With r²SCAN, we obtain for the (001) surface of UCoGa5 (space group P4/mmm) a surface energy of 1.41 J/m².
With r2SCAN+rVV10, we obtain for non-crystalline (In<sub>2</sub>O<sub>3</sub>)<sub>0.835</sub>(ZnO)<sub>0.165</sub> (remark: a learned potential made the glass) an electronic dielectric constant of 4.56 and a static dielectric constant of 16.0.
With r2SCAN+rVV10, we obtain for SrAm2Se4 (space group I-42d) a volume of 25.4 Å³ per atom.
With r²SCAN, we obtain for Y<sub>6</sub>PN<sub>2</sub>S<sub>3</sub> (space group C2/m) a unscreened plasma energy of free electrons of 3.36 eV, a least unscreened plasma energy over polarisations of 3.05 eV, a lowest plasmon of 2.12 eV, a width of clear window above plasmon of 0.00 eV, a plasmonic quality −ε1/ε2 at 633 nm of 0.31 and a sunlight absorbed by an opaque piece of 54 %.